Simulation summary

According to PBEsol+SOC, orthorhombic CoIr₂Y₂ [Immm, #71] (remark: other calculations of this phase find no net moment) has a magnetic moment of 1.12 μB per formula unit. According to DFT-r2SCAN, BaNi2Sb2 [I4/mmm] has a net moment per formula unit of 0.00 μB. According to DFT-r2SCAN, hexagonal Er₅Si₃ [P6₃/mcm, #193] (remark: 4f moments left out) has a net magnetic moment of 0.00 μB per formula unit. At the DFT-r2SCAN level, rhombohedral HgI₃Rb [R3̄, #148] shows a net moment of 0.00 μB/formula unit. At the DFT-PBEsol level, Ag6MnO4 [P63mc] (remark: another spin order may be lower) shows a magnetic moment of 1.84 μB per formula unit. At the r2SCAN+U level, tetragonal FeLi₂O₄V [I4̄m2, #119] shows a total magnetic moment of 0.00 μB per formula unit. At the DFT-r2SCAN level, rhombohedral As₂Ga₂SeSn [R3m, #160] shows a net magnetic moment of 0.00 μB per formula unit. According to DFT-r2SCAN, monoclinic GeMn₃Zr₂ [C2/m, #12] has a magnetic moment of 1.66 μB per formula unit. According to r2SCAN+U, orthorhombic Fe₁₀O₂₇Sr₁₀ [Pmm2, #25] has a magnetic moment per formula unit of 6.59 μB. At the rev-vdW-DF2 level, tetragonal CoFe₂V [P4/mmm, #123] (remark: doubtful) shows a net magnetic moment of 4.22 μB per formula unit. At the DFT-r2SCAN level, beta-I₂Zr shows a magnetic moment of 0.00 μB/formula unit. According to rev-vdW-DF2, chalcopyrite CaGeN₂ has a magnetic moment of 0.00 μB/formula unit. According to DFT-r2SCAN, monoclinic Al₂₄CoGa₇N₃₂ [Cm, #8] (remark: the magnetic order is undecided) has a total spin moment of 4.00 μB/formula unit. At the DFT-r2SCAN level, monoclinic Ag₂O₅Zn₂ [C2, #5] shows a total spin moment of 0.00 μB/formula unit. At the r2SCAN+U level, triclinic CoIrO₆Sr₂ [P1̄, #2] shows a total spin moment of 4.0 μB/formula unit. At the DFT-r2SCAN level, monoclinic CoK₄O₃ [Cc, #9] (remark: another spin order may be lower) shows a total spin moment of 3.00 μB/formula unit. According to DFT-r2SCAN, AuCd [P-31m] has a magnetic moment of 0.00 μB/formula unit. At the DFT-r2SCAN level, monoclinic AsP₃Zr₅ [Cm, #8] shows a total magnetic moment of 0.00 μB per formula unit. According to DFT-HSE06, monoclinic Cu₁₆Gd₁₅O₄₈Sb [Cm, #8] (remark: the magnetic order is undecided) has a total spin moment per formula unit of 63.00 μB. At the DFT-r2SCAN level, triclinic Be₇Li₈O₁₂Zn [P1, #1] shows a total magnetic moment of 0.00 μB/formula unit. According to DFT-HSE06, cubic N₂Zn₃ [Ia3̄, #206] has a net magnetic moment of 0.00 μB per formula unit. At the r2SCAN+U+rVV10 level, CuZr2O5 [P21/c] shows a total spin moment per formula unit of 0.00 μB. According to HSE06+D3, triclinic Bi₂S₅Si [P1̄, #2] has a magnetic moment of 0.00 μB/formula unit. At the DFT-r2SCAN level, tetragonal Cs₃F₁₁Pb₂ [I4/mmm, #139] shows a total magnetic moment of 0.00 μB per formula unit. At the r2SCAN+U level, CrZrNbO6 [P42nm] shows a total magnetic moment of 0.00 μB/formula unit. At the DFT-r2SCAN level, orthorhombic Br₂ClV [Fddd, #70] shows a magnetic moment of 0.00 μB/formula unit. At the DFT-HSE06 level, cubic CoV [Pm3̄m, #221] shows a total spin moment per formula unit of 2.03 μB. At the PBEsol+SOC level, SmMn2Sn2 [I4/mmm] (remark: not the ground state) shows a total magnetic moment per formula unit of 11.96 μB. At the r2SCANh level, orthorhombic Ga₁₆NiO₄₀Sn₇ [Pmm2, #25] shows a total magnetic moment of 0.00 μB/formula unit. At the DFT-r2SCAN level, CsKAgPO4 [Pnma] shows a total spin moment of 0.00 μB/formula unit. According to N12, cubic AuCr₂Se₄ [Fd3̄m, #227] has a total magnetic moment of 5.25 μB per formula unit. At the vdW-DF3-opt2 level, monoclinic BiBrCaO₂ [P2₁/m, #11] shows a net moment of 0.00 μB/formula unit.